Simulation summary

r2SCAN gives Ni4Rh7Ir [P-1, #2] a plasma frequency of 4.63 eV, a rms Fermi velocity of 2.95 ×10⁵ m/s, a resistivity times mean free path of 7.67 ×10⁻¹⁶ Ω m², a lowest plasma frequency of 4.23 eV, a highest plasma frequency of 5.12 eV and a resistivity times mean free path along best axis of 6.54 ×10⁻¹⁶ Ω m².
r2SCAN predicts that Zr3Zn2Ga4 [C2/m, #12] has a plasma frequency of 3.17 eV, a rms Fermi velocity of 5.04 ×10⁵ m/s, a resistivity times mean free path of 26.1 ×10⁻¹⁶ Ω m², a lowest plasma frequency of 2.41 eV, a highest plasma frequency of 4.21 eV and a resistivity times mean free path along best axis of 16.0 ×10⁻¹⁶ Ω m².